C6H12Te2 in P-1 was studied in rVV10, where its unit cell volume equals 455.4 Å³ and its number of atoms in the cell equals 40.